PET-MAD-S 1.6+D3(BJ) (machine-learned potential) run on I4BrF3 in Imm2 finished: cell volume = 488.4 Å³, number of formula units Z = 2
r2SCAN+rVV10 run on Zr2At5Cl in Amm2 finished: cell volume (Z = 2) = 634.2 Å³, volume per atom = 39.64 Å³
r2SCAN+rVV10 run on K4NbAlAs4 (potassium niobium aluminum arsenide) in I222 finished: cell volume (Z = 2) = 604.0 Å³
PBE run on La2Ni7As4 (lanthanum nickel arsenide) in Pmn21 finished: cell volume (26 atoms) = 405.3 Å³